Within SevenNet-l3i5 (machine-learned potential), BaSnHf2O6 [Fm-3m] is found to have a unit-cell volume of 581.7 Å³, a number of atoms in the cell of 40 and a volume per atom of 14.54 Å³.

Within r²SCAN+rVV10, K2CuNbSe4 [Fddd] is found to have a cell volume V of 1819 Å³ and a number of atoms in the cell of 64.

ZrPdGe [P21/m] was studied in r2SCAN, where its volume of the conventional unit cell (18 atoms) equals 308.4 Å³ and its volume per atom equals 17.13 Å³.

Within PBEsol, BaCu2Se2 [I41/amd] is found to have a volume of the unit cell of 536.1 Å³ and a number of atoms in the cell of 20.

Within PET-OMat-S (machine-learned potential), NiAgCu2 [Pmm2] is found to have a volume of the conventional unit cell of 52.29 Å³ and a number of formula units Z of 1.

Ni2AgSb [Fm-3m] was studied in r2SCAN, where its unit cell volume equals 231.5 Å³ and its number of formula units Z equals 4.

Within PET-MAD-S 1.6 (machine-learned potential), Nb4Rh4Ga2BiSb [I-4] is found to have a unit-cell volume of 451.5 Å³ and a number of atoms in the cell of 24.

SmScRu2Si2 [Pmn21] was studied in r2SCAN, where its unit cell volume equals 207.7 Å³ and its number of atoms in the cell equals 12.

AlSnAsO4 [P1] was studied in r²SCAN+rVV10, where its cell volume (70 atoms) equals 900.9 Å³.

Cs2Cd3Te4 [Ibam] was studied in revPBE, where its unit-cell volume (Z = 4) equals 1562 Å³ and its volume per atom equals 43.40 Å³.

ferroelectric LiTaO3 was studied in PBE, where its cell volume V (hexagonal axes) equals 325.2 Å³ and its number of formula units Z equals 6.

Ba2CuGaS4 [Fddd] was studied in PBE, where its unit cell volume equals 1605 Å³ and its number of formula units Z equals 8.

Within HISS+SOC, Sc3SeTe2 [Immm] is found to have a unit-cell volume (Z = 2) of 282.7 Å³.

CaF2-type UN2 was studied in r²SCAN+rVV10, where its volume of the unit cell (Z = 4) equals 144.8 Å³.

Within r2SCAN, TaCoGe [Pnma] is found to have a cell volume of 165.2 Å³, a number of atoms in the cell of 12 and a volume per atom of 13.77 Å³.

Ni6Cd2CN [P4/mmm] was studied in r2SCAN, where its unit cell volume (Z = 1) equals 111.5 Å³.

Within PET-OMAD-S (machine-learned potential), PbGeSi6C6Sn2 [Pm] is found to have a volume of the unit cell (Z = 1) of 249.3 Å³.

MgAl2Sb2Te [Imm2] was studied in HSEsol, where its cell volume V (12 atoms) equals 362.3 Å³.

Within LDA, B2NP [R3m] is found to have a volume of the conventional unit cell (hexagonal axes, 12 atoms) of 103.2 Å³.

Na2HgSiTe4 [C2] was studied in r²SCAN+rVV10, where its unit cell volume equals 512.8 Å³ and its number of formula units Z equals 2.

AgRuO4 [I41/a] was studied in r2SCAN, where its unit cell volume (24 atoms) equals 310.1 Å³.

Within PBE, CsBiTi2O6 [P4/mmm] is found to have a cell volume V of 164.7 Å³ and a number of atoms in the cell of 10.

Y2Pd2Pb [P4/mbm] was studied in r2SCAN, where its cell volume V (10 atoms) equals 225.1 Å³.

Within PET-OMAD-S (machine-learned potential), TiMoN2 [P-6m2] is found to have a unit cell volume (4 atoms) of 44.57 Å³ and a volume per atom of 11.14 Å³.

ordered CdS0.75Te0.25 [Cm] was studied in PET-OMAD-S (machine-learned potential), where its cell volume V (16 atoms) equals 430.5 Å³.

AuScO2 [P63/mmc] was studied in HSE06, where its volume of the conventional unit cell equals 110.6 Å³ and its number of atoms in the cell equals 8.

Within r2SCAN, tellurite (TeO2) is found to have a unit cell volume (24 atoms) of 382.1 Å³.

MnRu3 [Cmmm] was studied in PBE, where its cell volume V equals 111.3 Å³, its number of atoms in the cell equals 8 and its volume per atom equals 13.91 Å³.

Within WC, GaBr2I [P63/mmc] is found to have a unit cell volume of 314.5 Å³, a number of atoms in the cell of 8 and a volume per atom of 39.31 Å³.

B3 BeTe was studied in PET-OMAD-S+D3(BJ) (machine-learned potential), where its cell volume equals 170.5 Å³, its number of formula units Z equals 4 and its volume per atom equals 21.31 Å³.

Ni8MgMn3Sn4 [Pm-3m] was studied in PBE, where its unit cell volume equals 225.4 Å³ and its number of atoms in the cell equals 16.

Mg3Y3IrSi2 [P-62m] was studied in r2SCAN, where its conventional cell volume equals 191.0 Å³, its number of formula units Z equals 1 and its volume per atom equals 21.22 Å³.